Q: What does HSE06 with spin–orbit coupling give for hafnium titanium palladium arsenide (Hf2TiPd4As4) (No. 6)?
A: The intrinsic Seebeck coefficient along the least conductive principal axis at 300 K is -15 μV/K, the intrinsic Seebeck coefficient along the least conductive principal axis at 600 K is -12 μV/K and the intrinsic Seebeck coefficient along the least conductive principal axis at 900 K is -11 μV/K.

Task: estimate the MACE-MPA-0 (machine-learned potential) result for ordered SrTe0.25Se0.75 (No. 47).
Answer: heat of formation -1.98 eV/atom

Q: What does HSE06 give for the Ca-Mg-Bi compound CaMg2Bi2 (No. 164)?
A: The calculated E_g^dir is 1.12 eV, the bandgap calculated with spin–orbit coupling (SOC) is 0.51 eV and the calculated lowest direct bandgap including spin-orbit interaction is 0.51 eV.

Task: estimate the GFN1-xTB (tight binding) result for zinc-blende SiGe (F-43m) (+2.25% uniaxial strain along [110]).
Answer: volume per atom 23.4 Å³ per atom